Simulation summary

## Cu1 Fe2 Ni1 (space group #166)
SevenNet-0 (machine-learned potential) results
unit-cell volume (hexagonal axes): 134.8 Å³
number of formula units Z: 3

## Zr6AgIn (space group Pm-3)
LDA results
unit cell volume (Z = 1): 163.7 Å³
volume per atom: 20.46 Å³

## CrCo3S4 (space group P-43m)
r2SCAN results
unit cell volume: 131.3 Å³
number of formula units Z: 1

## Au1 Ge2 Ir1 Zn2 (space group #160)
PET-OMat-S (machine-learned potential) results
unit-cell volume (hexagonal axes): 333.0 Å³
number of atoms in the cell: 18
volume per atom: 18.50 Å³

## Te2 Tl1 Tm1 (space group #166)
HSEsol results
unit-cell volume (hexagonal axes): 391.9 Å³
number of formula units Z: 3

## Pd2 Sc2 Sn1 (space group #127)
PBEsol results
unit cell volume (10 atoms): 185.0 Å³

## NaY2Te3 (space group Immm)
r2SCAN+rVV10 results
unit cell volume: 356.3 Å³
number of atoms in the cell: 12

## ScTiSb (space group I4/mmm)
r2SCAN+rVV10 results
conventional cell volume (12 atoms): 250.1 Å³

## demicheleite-(I) (bismuth sulfide iodide) (space group #62)
PET-MAD-S 1.6 (machine-learned potential) results
conventional cell volume (12 atoms): 390.1 Å³

## F6 Rb3 Tl1 (space group #148)
r2SCAN results
volume of the unit cell (hexagonal axes): 627.3 Å³
number of formula units Z: 3

## Ca2 F4 Li1 Lu2 Na1 O8 Si2 (space group #142)
r2SCAN results
unit cell volume: 1982 Å³
number of formula units Z: 8
volume per atom: 12.39 Å³

## Ag6 Cr1 O8 Si1 (space group #146)
PBEsol+U results
remark: doubtful: it relaxed to a cell whose proportions differ from the given one's by over 8%
volume of the conventional unit cell (hexagonal axes, 48 atoms): 659.9 Å³

## Ge2 Ti2 V1 Zr1 (space group #115)
PBEsol results
unit cell volume (Z = 1): 97.99 Å³

## S2 Sc3 Se2 (space group #12)
r2SCAN results
unit cell volume: 299.1 Å³
number of atoms in the cell: 14

## Au1 Ca1 Sn1 Zn2 (space group #107)
r2SCAN+SOC results
unit cell volume (Z = 2): 213.4 Å³

## LiAlTe2 (space group I-42d)
r2SCAN results
volume of the unit cell: 483.7 Å³
number of formula units Z: 4

## CaCl2-type calcium dibromide (space group #58)
PBE results
unit cell volume (Z = 2): 205.0 Å³
volume per atom: 34.17 Å³

## Y4Si5Ge (space group C2/m)
PBEsol results
cell volume (20 atoms): 391.7 Å³

## In2GaAs3 (space group P3m1)
PET-OMat-S+D3(BJ) (machine-learned potential) results
volume of the unit cell: 160.4 Å³
number of atoms in the cell: 6
volume per atom: 26.73 Å³

## WTiO4 (space group Cmmm)
PET-OMat-S (machine-learned potential) results
remark: doubtful: it relaxed to a cell whose proportions differ from the given one's by over 8%
unit cell volume: 138.4 Å³
number of formula units Z: 2

## S2 Se2 Sn1 Ti1 (space group #6)
PBE+D3(BJ) results
volume of the unit cell (Z = 1): 131.4 Å³

## FeCo3Pt (space group Cm)
r2SCAN results
volume of the unit cell (Z = 2): 121.1 Å³
volume per atom: 12.11 Å³

## Ge4 Ir1 Ni2 (space group #166)
HSE06 results
unit cell volume (hexagonal axes): 315.3 Å³
number of formula units Z: 3

## Mo1 O2 Sn1 (space group #13)
r2SCAN+U+rVV10 results
cell volume (Z = 2): 119.9 Å³